First-principles data

(110)-oriented TiWN2 surface (P4/mmm, tetragonal), TiWN2 termination above TiWN2 / r2SCAN / average surface stress (f_xx + f_yy)/2 (positive in tension) 7.9 N/m
(001)-oriented CaMgAu surface (Pnma, orthorhombic), Ca termination above Au / r2SCAN / average surface stress (f_xx + f_yy)/2 (positive in tension) 0.1 N/m
(111)-oriented zeta-Fe2N-type W2C surface, W termination above W, W and 2 C / r2SCAN / average surface stress (f_xx + f_yy)/2 (positive in tension) 2.5 N/m
(111)-oriented Ni2TiSn surface (Fm-3m, cubic), half a layer of Sn termination above Ni / r2SCAN / average surface stress (f_xx + f_yy)/2 (positive in tension) 3.2 N/m